DFT results

compound; space group; method; result
Mn3Cu3ZnAl5; P4mm; PET-OMat-S (machine-learned potential); "unit-cell volume 158.2 Å³; number of formula units Z 1"
Bi2Cu5B4O14; P-1; r2SCAN+U; unit cell volume (Z = 1) 297.0 Å³
CaBeSiO4; I-4; PBE; unit-cell volume (Z = 2) 165.9 Å³
CsPrCdS3; Cmcm; r2SCAN; "cell volume V 742.1 Å³; number of atoms in the cell 24; volume per atom 30.92 Å³"